DFT results

Ru2Sc2CaSr3O12 in R3, no. 146 by DFT (PBE) (remark: another spin order may be lower) => net magnetic moment 6.00 μB per formula unit
Ta2Ba3N5F2 in I4/mmm, no. 139 by DFT (r2SCAN) => net magnetic moment 0.32 μB per formula unit
Ta2Ag2Se5 in P1, no. 1 by r²SCAN+rVV10 => net magnetic moment 0.00 μB per formula unit
Fe3TiGe8 in C222, no. 21 by DFT (LDA) (remark: another spin order may be lower) => net magnetic moment 2.15 μB per formula unit